{"formula": "monoclinic Pt4Co3W2", "sg": "C2/m", "xc": "PBEsol", "unit cell volume [Å³]": 243.1, "number of formula units Z": 2}
{"formula": "nadorite (PbSbO2Cl)", "xc": "r²SCAN+U", "cell volume (20 atoms) [Å³]": 379.8, "volume per atom [Å³]": 18.99}
{"formula": "PbTeO3", "sg": "P21/c", "xc": "r²SCAN+rVV10", "unit cell volume (20 atoms) [Å³]": 344.2}
{"formula": "hexagonal LiNaTe", "sg": "P63mc", "xc": "r²SCAN", "unit-cell volume (Z = 2) [Å³]": 144.7}
{"formula": "hexagonal Co2Zn9Ca", "sg": "P6/mmm", "xc": "PBE", "unit cell volume (12 atoms) [Å³]": 175.4}
{"formula": "VSn2O6", "sg": "P42/mnm", "xc": "PET-OMat-S (machine-learned potential)", "remark": "not the ground state", "unit cell volume [Å³]": 212.5, "number of formula units Z": 2}
{"formula": "scheelite-type sodium perrhenate", "xc": "PBEsol", "cell volume V [Å³]": 334.6, "number of formula units Z": 4}
{"formula": "tetragonal AlZnCs2As2Br", "sg": "I-4m2", "xc": "r²SCAN", "conventional cell volume (14 atoms) [Å³]": 417.9, "volume per atom [Å³]": 29.85}
{"formula": "Pb2TiVO6", "sg": "P4/mmm", "xc": "WC", "unit cell volume (10 atoms) [Å³]": 118.3, "volume per atom [Å³]": 11.83}
{"formula": "matlockite-type BaFI", "sg": "P4/nmm", "xc": "PBE", "unit-cell volume (Z = 2) [Å³]": 180.9}
{"formula": "monoclinic Ag2Cu4Sr3", "sg": "C2/m", "xc": "r²SCAN", "volume of the conventional unit cell [Å³]": 425.2, "number of formula units Z": 2, "volume per atom [Å³]": 23.62}
{"formula": "tetragonal MnTiH4", "sg": "I41/amd", "xc": "PBEsol", "volume of the conventional unit cell (Z = 4) [Å³]": 147.8, "volume per atom [Å³]": 6.160}
{"formula": "rhombohedral GaSc4N5", "sg": "R-3m", "xc": "PBEsol", "cell volume (hexagonal axes, 30 atoms) [Å³]": 323.6, "volume per atom [Å³]": 10.79}
{"formula": "S", "sg": "Pm-3m", "xc": "AM05", "cell volume V [Å³]": 16.38, "number of atoms in the cell": 1, "volume per atom [Å³]": 16.38}
{"formula": "tetragonal CuPdCaP2", "sg": "I-4m2", "xc": "r²SCAN", "volume of the unit cell (Z = 2) [Å³]": 160.5}
{"formula": "tetragonal CdHf", "sg": "P4/nmm", "xc": "vdW-DF2", "unit cell volume (4 atoms) [Å³]": 94.58}
{"formula": "trigonal Ge5S4Se6", "sg": "P3m1", "xc": "r²SCAN+D3(BJ)", "conventional cell volume (15 atoms) [Å³]": 323.2}
{"formula": "GaAs (gallium arsenide)", "xc": "Tersoff (force field)", "volume of the unit cell [Å³]": 180.6, "number of atoms in the cell": 8, "volume per atom [Å³]": 22.58}
{"formula": "orthorhombic NbBa3F10", "sg": "Cmcm", "xc": "r²SCAN", "volume of the unit cell [Å³]": 878.1, "number of atoms in the cell": 56, "volume per atom [Å³]": 15.68}
{"formula": "trigonal Al2PAs", "sg": "P3m1", "xc": "PET-OMat-S (machine-learned potential)", "cell volume [Å³]": 88.64, "number of atoms in the cell": 4}
{"formula": "monoclinic NaHSe (sodium hydrogen selenide)", "sg": "Cc", "xc": "PBEsol", "volume of the conventional unit cell (Z = 4) [Å³]": 292.0}
{"formula": "orthorhombic Te3MoO12", "sg": "Pmm2", "xc": "CHGNet 0.3.0 (machine-learned potential)", "unit cell volume (Z = 1) [Å³]": 227.7}
{"formula": "monoclinic In3ScCa2O8", "sg": "Cm", "xc": "PBEsol", "unit cell volume [Å³]": 346.0, "number of formula units Z": 2, "volume per atom [Å³]": 12.36}
{"formula": "Fe5Al8", "sg": "I-43m", "xc": "r²SCAN", "volume of the conventional unit cell [Å³]": 681.7, "number of atoms in the cell": 52}